First-principles data

Ti3TaFe2NiIrAs4 (P222_1) was studied in Meep, on r²SCAN with the gap of HSE06, where its wire-grid polarizer extinction ratio at 365 nm equals 54.0 dB and its transmittance of the wire-grid polariser at a wavelength of 365 nm equals 58 %.